Calculated properties

Crystal & Method & Remark & Result \\
\hline
Ta(110) on Ti2N(111) (anti-rutile structure) & r²SCAN+rVV10 & - & ideal work of separation 4.06 J m⁻²; Wad (capped at 2γ_metal) 4.06 J m⁻²; wetting angle θ 65.1 °; equilibrium interface separation deq 1.16 angstrom \\
film of rhombohedral Al2O3(0001) on trigonal MgI2(0001) & r²SCAN+rVV10 & - & ideal work of separation 0.316 J m⁻²; minimum atom–atom distance between film and substrate 2.91 angstrom; interface dipole 0.364 eV \\
Fm-3m Ca(110) on Pm-3m CsPbF3(110) & r²SCAN+rVV10 & this method failed a lab check: work of separation & ideal work of separation 1.03 J m⁻² \\
film of PbFCl-type BaHBr(001) on cubic Ge(100) & r²SCAN+rVV10 & - & ideal work of separation 0.410 J m⁻²; minimum atom–atom distance between film and substrate 2.83 angstrom; interface dipole -0.549 eV \\
film of hexagonal LaGa2(10-12) on monoclinic SrAl4O7(001) & r²SCAN+rVV10 & this method failed a lab check: work of separation & ideal work of separation 1.33 J m⁻² \\
film of hexagonal ScB2(10-11) on rhombohedral Ga2O3(0001) & r²SCAN+rVV10 & this method failed a lab check: work of separation & ideal work of separation 2.25 J m⁻² \\
film of cubic ZrMo2(110) on hexagonal MgB2(0001), lattice match 3 & r²SCAN+rVV10 & - & ideal work of separation 5.59 J m⁻²; minimum atom–atom distance between film and substrate 2.12 angstrom; ΔΦ (film relative to the substrate) -1.83 eV \\
film of zircon-type TaBO4(110) on cubic SrTiO3(100) & r²SCAN+rVV10 & - & ideal work of separation 1.31 J m⁻²; minimum atom–atom distance between film and substrate 1.93 angstrom; interface dipole 1.39 eV \\
film of tetragonal TiAl(101) on α-Al(111) & r²SCAN+rVV10 & - & ideal work of separation 3.22 J m⁻²; minimum atom–atom distance between film and substrate 2.77 angstrom; ΔΦ (film relative to the substrate) 0.305 eV \\
film of tetragonal Nb3Si(100) on antiperovskite Sr3BiN(100) & r²SCAN+rVV10 & this method failed a lab check: work of separation & ideal work of separation 2.02 J m⁻² \\
film of orthorhombic Ti9Se2(010) on cubic RuGe(100) & r²SCAN+rVV10 & this method failed a lab check: work of separation & ideal work of separation 2.94 J m⁻² \\
Ce(111) on Sr-ended SrZrO3(010) & r²SCAN+rVV10 & this method failed a lab check: a work of adhesion's change between two substrates & ideal work of separation 1.21 J m⁻²; Wad (capped at 2γ_metal) 1.21 J m⁻²; wetting angle θ 99 ° \\